## 2D heterostructure SiH/InSe
r2SCAN+rVV10 with HSE06 band edges results
conduction-band edge of SiH above that of InSe: 1.44 eV

## 2D heterostructure BN/MoSe2
r2SCAN+rVV10 with HSE06 band edges results
conduction-band edge of BN above that of MoSe2: 2.75 eV

## 2D heterostructure MoO3/SnS2
r2SCAN+rVV10 with HSE06 band edges results
conduction-band edge of MoO3 above that of SnS2: -1.69 eV

## 2D heterostructure BiOBr/ZrSe2
r2SCAN+rVV10 with HSE06 band edges results
conduction-band edge of BiOBr above that of ZrSe2: 0.0874 eV

## PdS2 on ZrSeS
r2SCAN+rVV10 with HSE06 band edges results
conduction-band edge of PdS2 above that of ZrSeS: 0.807 eV

## HfNI on MoSeTe
r2SCAN+rVV10 with HSE06 band edges results
conduction-band edge of HfNI above that of MoSeTe: -0.498 eV

## 2D heterostructure WSeS/WS2
r2SCAN+rVV10 with HSE06 band edges results
conduction-band edge of WSeS above that of WS2: -0.193 eV

## WS2 on WSe2
r2SCAN+rVV10 with HSE06 band edges results
conduction-band edge of WS2 above that of WSe2: -0.280 eV